Simulation summary

1. CsKNaI3 (space group P21/m, no. 11): r²SCAN+rVV10 energy above hull (E_hull) 60 meV per atom, energy of cohesion 2.79 eV/atom, density 3.58 g/cc, ΔEf with SOC -1.581 eV/atom